Simulation summary

crystal  symmetry  method  remark  result
orthorhombic InSi6  Cmmm  DFT (r2SCAN)  -  total spin moment 0.00 μB/formula unit
rhombohedral TlSbO3  R3m  r2SCAN+rVV10  -  total magnetic moment per formula unit 0.00 μB
orthorhombic manganese disulfide (MnS2)  Pnnm  SCAN  -  net moment 0.00 μB/formula unit
CoNi3Cu4  P4mm  PBEsol+SOC  another spin order may be lower  total magnetic moment 3.15 μB/formula unit
tetragonal V6Ta2Zr  I41/amd  DFT (r2SCAN)  -  magnetic moment 0.00 μB per formula unit
Fe2In2O7  Fd-3m  DFT (r2SCAN)  -  total magnetic moment 0.00 μB per formula unit
K3MoF6  Fm-3m  HSE06@PBE  -  magnetic moment per formula unit 3.0 μB
ZrPCl  Pmmn  r2SCAN+rVV10  -  magnetic moment per formula unit 0.00 μB
tetragonal InCo2Se3  I-4m2  DFT (r2SCAN)  -  total spin moment 0.00 μB/formula unit
tetragonal calcium tungstate  -  r2SCAN+U  -  magnetic moment 0.00 μB/formula unit
cubic potassium hexachlorotungstate(IV) (K2WCl6)  Fm-3m  DFT (PBE)  -  total magnetic moment 2.00 μB/formula unit
orthorhombic Pd4CoFe5  Pmmm  hybrid DFT (HSE06)  another spin order may be lower  net magnetic moment 19.57 μB per formula unit
orthorhombic Fe4Au2Pd  Cmmm  DFT (PBEsol)  another spin order may be lower  magnetic moment per formula unit 11.22 μB
Cr2NbVO8  P2/m  hybrid DFT (HSE06)  another spin order may be lower  net moment 6.0 μB per formula unit
NiTi3S6  R3m  DFT (PBEsol)  -  total spin moment 0.00 μB/formula unit
tetragonal vanadium(III) oxybromide (VOBr)  I4/m  DFT (PBE)  -  net moment 2.00 μB/formula unit
rhombohedral CoBO3  R-3c  r2SCAN+U  -  net magnetic moment per formula unit 0.00 μB
tetragonal CrK3O8  I-42m  RS-DDH  -  net magnetic moment per formula unit 1.00 μB
SrYb2I6  P-62m  r2SCAN+rVV10  -  total spin moment 0.00 μB/formula unit
infinite-layer nickelate NiGdO2  -  mBEEF  another spin order may be lower  total magnetic moment 7.97 μB per formula unit
triclinic VAlO3  P-1  r2SCAN+U  -  total magnetic moment 0.00 μB/formula unit
EuAgP  P63/mmc  DFT (r2SCAN)  -  total spin moment 7.00 μB/formula unit
Ni5PdCu2  I4/mmm  HSE12s  another spin order may be lower  magnetic moment 5.78 μB/formula unit
tetragonal Nb5Se4  I4/m  DFT (r2SCAN)  -  total magnetic moment 0.00 μB per formula unit